amorphous Hf₀.₅₄Ta₀.₂₈La₀.₁₈O₂.₀₅ by r2SCAN+rVV10 (remark: a learned potential made the glass) -> mass per unit volume 8.449 g/cm^3, Young's modulus E 118.805 GPa, avg. CN of cations 6.450, average distance between bonded atoms 2.166 Å, formation energy -3.546 eV per atom
La2PdAu2 in C2/m by r2SCAN (remark: metallic, and in good metals electrons carry most of the heat) -> bulk/shear modulus ratio 3.48, longitudinal speed of sound 2.92 km s⁻¹, vt 1.33 km s⁻¹, average speed of sound 1.50 km s⁻¹, Debye characteristic temperature 153 K, amorphous limit of the lattice thermal conductivity 0.36 W m-1 K-1
SrPbLa₂CoTe₂O₁₂ in R3, using the BaSrLa₂CoTe₂O₁₂ cell parameters by HSE06 -> total magnetic moment per atom 0.16 μ_B/atom
catangasite (CTGS) by r2SCAN+U, scaled to measurement -> r²SCAN+U emission energy Eem of Mn²⁺ 2.07 eV
CaYOs₄ in P6₃mc by PBEsol -> B0 213 GPa
amorphous Zr₀.₅₇Al₀.₃₂Nb₀.₁₁O₁.₉ by r2SCAN+rVV10 (remark: a learned potential made the glass; this method failed its lab check; its conductivities tend to be low) -> harmonic (Allen-Feldman) thermal conductivity at 100 K 0.462 W m-1 K-1, harmonic (Allen-Feldman) thermal conductivity at 150 K 0.678 W m-1 K-1, harmonic (Allen-Feldman) thermal conductivity at 200 K 0.840 W m-1 K-1, harmonic (Allen-Feldman) thermal conductivity at 250 K 0.958 W m-1 K-1, harmonic (Allen-Feldman) thermal conductivity at 400 K 1.15 W m-1 K-1, harmonic (Allen-Feldman) thermal conductivity at 500 K 1.21 W m-1 K-1
MgCu₄Sn in F-43m, negative charge carriers (e⁻) by r2SCAN + SOC (remark: The undoped crystal's own electrons and holes change the coefficient by 10 μV/K or more up to 10²¹ per cm³ at 300 K, up to 10²¹ at 600 K and up to 10²¹ at 900 K, and the second set's often at heavier doping and lower temperature too. Those values, of which some even have their sign reversed, hang on the overlap, and on giving electrons and holes the same relaxation time. r2SCAN can close a real gap. HSE06 gives these bands no gap) -> S at carrier concentration 1e+18 cm⁻³ and T = 600 K 11 μV K⁻¹, S at carrier concentration 1e+19 cm⁻³ and T = 600 K 11 μV K⁻¹, S at carrier concentration 1e+20 cm⁻³ and T = 600 K 11 μV K⁻¹, S at carrier concentration 1e+21 cm⁻³ and T = 600 K 6 μV K⁻¹
C₉H₈MnO₆ in P2₁ by r2SCAN+rVV10 -> area-normalized exfoliation energy 19.4 meV/Å^2, exfoliation energy 19 meV per atom, monolayer ionization potential 4.10 eV, electron affinity of an isolated layer 1.76 eV